Calculated properties

monoclinic K2Mn3S4 (space group C2/m) by r²SCAN+rVV10 => unit cell volume (36 atoms) 817.9 Å³
tetragonal CsLi2TlCl4 (space group I422) by DFT-r2SCAN => cell volume (Z = 2) 423.2 Å³